formula & symmetry & case & theory & remark & ΔH$_{f}$ [eV atom⁻¹] & expt. \\
\hline
titanium nickel silicide (Ti$_{3}$NiSi$_{3}$) & C2/m & - & DFT-r2SCAN & - & -0.80 & - \\
rhenium molybdenum sulfide (ReMoS$_{4}$) & - & nanosheet & DFT (LDA) & doubtful: it includes the strain energy of another functional's geometry & -0.73 & - \\
barium copper tin selenide (BaCuSnSe$_{3}$) & P2$_{1}$/m & - & r2SCAN+rVV10 & - & -1.00 & - \\
In$_{4}$Sb$_{3}$Se & Pmm2 & - & DFT-PBEsol & - & -0.08 & - \\
Ag2ZnSiO4 & Pc & - & DFT-r2SCAN & - & -1.60 & - \\
TiYAsO & P4/nmm & - & DFT-r2SCAN & - & -2.23 & - \\
beryllium silicide (Be$_{4}$Si) & I4/m & - & DFT-r2SCAN & - & 0.31 & - \\
AlNaOS & Pmc2$_{1}$ & - & DFT-r2SCAN & - & -2.14 & - \\
Sr-Ni-Al compound SrNiAl$_{4}$ & Pmma & - & DFT-r2SCAN & - & -0.42 & - \\
double perovskite barium nickel tungstate & - & - & r2SCAN+U & - & -2.62 & - \\
tantalum cobalt silicide (Ta$_{5}$CoSi$_{2}$) & I4/mcm & - & DFT-r2SCAN & - & -0.41 & - \\
HfTi3MoS10 & P3m1 & - & r2SCAN+rVV10 & doubtful: it includes the strain energy of another functional's geometry & -1.45 & - \\
Pt-Ru compound PtRu$_{3}$ & Pm$\bar{3}$m & - & RPA@r2SCAN & - & 0.04 & - \\
CdZn2Se2Te & P3m1 & - & DFT-PBEsol & - & -0.49 & - \\
rock-salt EuS & Fm-3m & on the r2SCAN+rVV10 structure & RPA & from ferromagnetic distorted bcc Eu & -2.48 & formation enthalpy = -2.298 eV/atom \\
MgSn2HgTe4 & P2/m & - & DFT-PBEsol & - & -0.35 & - \\
Sr2Lu2O5 & P4/mmm & - & DFT-r2SCAN & - & -3.31 & - \\
Zn$_{4}$AgLi$_{3}$Pd$_{4}$Ba$_{4}$ & R3m & - & AM05 & doubtful: it includes the strain energy of another functional's geometry & -0.34 & - \\
Pd0.746Au0.254 & Fm-3m & random alloy & DFT-r2SCAN & - & -0.04 & - \\
calcium gold silicide (Ca$_{3}$AuSi$_{2}$) & P2$_{1}$/c & - & DFT-r2SCAN & - & -0.61 & - \\
VSCl & C2/m & - & r2SCAN+D3(BJ) & - & -1.31 & - \\
Mg-Rh-Zn compound Mg$_{12}$RhZn$_{6}$ & R$\bar{3}$ & - & DFT-r2SCAN & - & -0.12 & - \\
AgAuF$_{4}$ (silver tetrafluoroaurate) & I4/mcm & - & PBE0 & - & -1.19 & - \\
strontium cobalt silver phosphide (SrCoAgP) & P4/nmm & - & DFT-r2SCAN & - & -0.60 & - \\